Calculated properties

Crystal & Symmetry & Functional & Remark & Formation energy referenced to the C2 phases of Zn5S3Se2 and Zn5S3Te2 [meV per atom] \\
\hline
Zn5S3TeSe & P1 & HSE06 & doubtful: it includes the strain energy of another functional's geometry & 3.816 \\